DFT results

Crystal	Space group	Theory	Orientationally averaged ρλ figure of merit [10⁻¹⁶ Ω m²]	Basal-plane resistivity scaling figure of merit (ρ0λ) [10⁻¹⁶ Ω m²]	ρλ product along [001] [10⁻¹⁶ Ω m²]	ν (Hill average)	vL (polycrystal) [km s⁻¹]	Aggregate shear-wave velocity VS [km s⁻¹]
La2PdGa	P4/mmm	PBEsol	18.80	18.70	19.02	0.373	3.469	1.561